First-principles data

DFT (r2SCAN) run on SrAg2SnS4 [I222, #23] finished: distance to the convex hull = 0.0 meV per atom, atomisation energy per atom = 3.70 eV/atom, mass per unit volume = 4.75 g/cm^3, ΔEf with SOC = -0.872 eV/atom